{"compound": "orthorhombic CsZnGaTe3", "space_group": "No. 20", "method": "DFT-r2SCAN", "density [g/cm³]": 4.81, "energy above competing phases [meV/atom]": 71, "cohesive energy [eV/atom]": 2.69}
{"compound": "trigonal Sn2As12P7", "space_group": "No. 147", "method": "DFT-r2SCAN", "density [g/cm³]": 4.76, "cohesive energy [eV/atom]": 3.03, "states at Fermi level [per eV per atom]": 0.20}
{"compound": "hexagonal CrMnB4", "space_group": "No. 187", "method": "DFT-PBE", "density [g/cm³]": 5.24, "energy above competing phases [meV/atom]": 94, "cohesive energy [eV/atom]": 5.81, "states at Fermi level [per eV per atom]": 0.55}
{"compound": "tetragonal lanthanum vanadate", "space_group": "No. 88", "system": "non-spin-polarized", "method": "DFT-r2SCAN", "density [g/cm³]": 5.22, "cohesive energy [eV/atom]": 6.60}
{"compound": "MnSnO4", "space_group": "P21212", "method": "r2SCAN+U", "density [g/cm³]": 6.26}
{"compound": "K6ZnS4", "space_group": "P63mc", "method": "r2SCAN+rVV10", "density [g/cm³]": 2.29, "energy above competing phases [meV/atom]": -23, "cohesive energy [eV/atom]": 3.07}
{"compound": "tetragonal Hg4FeSe5", "space_group": "No. 82", "method": "DFT-r2SCAN", "density [g/cm³]": 7.43, "cohesive energy [eV/atom]": 2.16}
{"compound": "orthorhombic K2LiVO4", "space_group": "No. 20", "method": "DFT-r2SCAN", "density [g/cm³]": 2.68, "energy above competing phases [meV/atom]": 31, "cohesive energy [eV/atom]": 4.83}